{"formula": "Ba3Au3Al", "sg": "No. 12", "xc": "r2SCAN", "energy above hull (E_hull) [meV/atom]": 52, "crystal binding energy relative to isolated atoms [eV per atom]": 3.55, "Fermi-level density of states [per eV per atom]": 0.63, "Sommerfeld parameter γ from the bare DOS at EF [mJ/(mol K²)]": 10.36, "density ρ [g/cc]": 7.78, "formation energy per atom including spin-orbit coupling [eV per atom]": -0.707}
{"formula": "Mn4Co7As6", "sg": "Im-3m", "xc": "r2SCAN", "energy above hull (E_hull) [meV/atom]": 43, "crystal binding energy relative to isolated atoms [eV per atom]": 3.96, "Fermi-level density of states [per eV per atom]": 0.25, "Sommerfeld parameter γ from the bare DOS at EF [mJ/(mol K²)]": 10.2, "density ρ [g/cc]": 7.85}
{"formula": "Cs2Pu2Cl7", "sg": "Cmmm", "xc": "r2SCAN+rVV10", "energy above hull (E_hull) [meV/atom]": 28, "crystal binding energy relative to isolated atoms [eV per atom]": 4.07, "Fermi-level density of states [per eV per atom]": 0.74, "Sommerfeld parameter γ from the bare DOS at EF [mJ/(mol K²)]": 19.1, "density ρ [g/cc]": 4.59, "formation energy per atom including spin-orbit coupling [eV per atom]": -2.376}
{"formula": "double perovskite Sr2MgOsO6", "xc": "r2SCAN, harmonic", "r2SCAN vibrational entropy at 298 K [J/(mol K)]": 224, "r2SCAN frequency of the highest-lying Γ phonon before the LO-TO correction [cm-1]": 818, "largest imaginary phonon frequency (r2SCAN, given as negative, 0 if none) [cm-1]": 0, "r2SCAN frequency of the lowest optical mode at Γ (negative values denote imaginary frequencies) [cm-1]": 32, "average phonon frequency (r2SCAN) [cm-1]": 322, "r2SCAN-calculated energy of zero-point motion [meV/atom]": 59.8}